[r2SCAN+U] ZnFeCrO4 spinel [Imma], at a temperature of 300 K: third- to second-order force ratio F3/F2 in percent at classical thermal displacements = 16, percentage of the inverse lifetime of heat-carrying phonons due to four-phonon collisions = 4, Wigner coherence term as a percentage of total κL = 1
[r²SCAN] MgAgAs-type ErNiSb, at a temperature of 600 K: third- to second-order force ratio F3/F2 in percent at classical thermal displacements = 19, percentage of the inverse lifetime of heat-carrying phonons due to four-phonon collisions = 12, Wigner coherence term as a percentage of total κL = 2
[r2SCAN+U] SrCoAs2O7 [P21/c], at a temperature of 600 K: third- to second-order force ratio F3/F2 in percent at classical thermal displacements = 23, percentage of the inverse lifetime of heat-carrying phonons due to four-phonon collisions = 14, Wigner coherence term as a percentage of total κL = 37
[r2SCAN+U] copper cobalt palladium oxide CuCoPdO4 [Imma], at a temperature of 300 K: third- to second-order force ratio F3/F2 in percent at classical thermal displacements = 14, percentage of the inverse lifetime of heat-carrying phonons due to four-phonon collisions = 8, Wigner coherence term as a percentage of total κL = 1
[r2SCAN+rVV10] Ba6SeS5 [C2/m], at a temperature of 300 K: third- to second-order force ratio F3/F2 in percent at classical thermal displacements = 19, percentage of the inverse lifetime of heat-carrying phonons due to four-phonon collisions = 7
[r²SCAN] scandium tungsten oxide Sc6WO12 [R-3], at a temperature of 300 K: third- to second-order force ratio F3/F2 in percent at classical thermal displacements = 15, percentage of the inverse lifetime of heat-carrying phonons due to four-phonon collisions = 7, Wigner coherence term as a percentage of total κL = 13
[r²SCAN] moganite-type AlPO4, at a temperature of 600 K: third- to second-order force ratio F3/F2 in percent at classical thermal displacements = 18
[r²SCAN] Li2HfF6 [P-31m], at 300 K: third- to second-order force ratio F3/F2 in percent at classical thermal displacements = 20, percentage of the inverse lifetime of heat-carrying phonons due to four-phonon collisions = 10, Wigner coherence term as a percentage of total κL = 12
[r2SCAN+rVV10] 3R-MoSeS [R3m], at a temperature of 600 K: third- to second-order force ratio F3/F2 in percent at classical thermal displacements = 17, percentage of the inverse lifetime of heat-carrying phonons due to four-phonon collisions = 4, Wigner coherence term as a percentage of total κL = 0.00
[r2SCAN+U] calcium cobalt scandium oxide Ca3CoScO6 [R-3c], at a temperature of 300 K: third- to second-order force ratio F3/F2 in percent at classical thermal displacements = 13, percentage of the inverse lifetime of heat-carrying phonons due to four-phonon collisions = 7, Wigner coherence term as a percentage of total κL = 8
[r2SCAN+rVV10] rubidium lead thorium selenide Rb2PbThSe4 [P2/m], at a temperature of 300 K: third- to second-order force ratio F3/F2 in percent at classical thermal displacements = 22, percentage of the inverse lifetime of heat-carrying phonons due to four-phonon collisions = 10, Wigner coherence term as a percentage of total κL = 9
[r²SCAN] EuCuTeO6 [P-31c], at a temperature of 600 K: third- to second-order force ratio F3/F2 in percent at classical thermal displacements = 22, percentage of the inverse lifetime of heat-carrying phonons due to four-phonon collisions = 6, Wigner coherence term as a percentage of total κL = 8
[r2SCAN+U] CoAs2O6 [P-31m], at 300 K: third- to second-order force ratio F3/F2 in percent at classical thermal displacements = 10, percentage of the inverse lifetime of heat-carrying phonons due to four-phonon collisions = 4, Wigner coherence term as a percentage of total κL = 1
[r²SCAN] tetragonal Fe3B [I-4], at 600 K: third- to second-order force ratio F3/F2 in percent at classical thermal displacements = 20, percentage of the inverse lifetime of heat-carrying phonons due to four-phonon collisions = 8, Wigner coherence term as a percentage of total κL = 10
[r²SCAN] monoclinic CuF2 [P21/c], at 300 K: third- to second-order force ratio F3/F2 in percent at classical thermal displacements = 21, percentage of the inverse lifetime of heat-carrying phonons due to four-phonon collisions = 13, Wigner coherence term as a percentage of total κL = 5
[r²SCAN] potassium lead oxide K4PbO4 [P-1], at a temperature of 300 K: third- to second-order force ratio F3/F2 in percent at classical thermal displacements = 25, percentage of the inverse lifetime of heat-carrying phonons due to four-phonon collisions = 15, Wigner coherence term as a percentage of total κL = 28
[r²SCAN] C15 TaV2, at a temperature of 300 K: third- to second-order force ratio F3/F2 in percent at classical thermal displacements = 9, percentage of the inverse lifetime of heat-carrying phonons due to four-phonon collisions = 3, Wigner coherence term as a percentage of total κL = 0.00
[r²SCAN] bismuth indium tantalum oxide BiIn2TaO8 [Cmmm], at a temperature of 300 K: third- to second-order force ratio F3/F2 in percent at classical thermal displacements = 15, percentage of the inverse lifetime of heat-carrying phonons due to four-phonon collisions = 12, Wigner coherence term as a percentage of total κL = 4
[r2SCAN+rVV10] Na2Pt(OH)6 [P-3], at 300 K: third- to second-order force ratio F3/F2 in percent at classical thermal displacements = 19
[r²SCAN] Pt-Cu compound Pt7Cu [Fm-3m], at a temperature of 600 K: third- to second-order force ratio F3/F2 in percent at classical thermal displacements = 21, percentage of the inverse lifetime of heat-carrying phonons due to four-phonon collisions = 13
[r²SCAN] InGeO3 [P-31m], at 600 K: third- to second-order force ratio F3/F2 in percent at classical thermal displacements = 22, percentage of the inverse lifetime of heat-carrying phonons due to four-phonon collisions = 10, Wigner coherence term as a percentage of total κL = 3
[r²SCAN] lanthanum erbium sulfide LaEr3S6 [P21/m], at a temperature of 300 K: third- to second-order force ratio F3/F2 in percent at classical thermal displacements = 17, percentage of the inverse lifetime of heat-carrying phonons due to four-phonon collisions = 4, Wigner coherence term as a percentage of total κL = 6
[r²SCAN] CaNbSbO6 [P-31c], at a temperature of 300 K: third- to second-order force ratio F3/F2 in percent at classical thermal displacements = 14, percentage of the inverse lifetime of heat-carrying phonons due to four-phonon collisions = 6, Wigner coherence term as a percentage of total κL = 6
[r²SCAN] Mg2ZnF6 [Pnnm], at 300 K: third- to second-order force ratio F3/F2 in percent at classical thermal displacements = 20, percentage of the inverse lifetime of heat-carrying phonons due to four-phonon collisions = 6, Wigner coherence term as a percentage of total κL = 9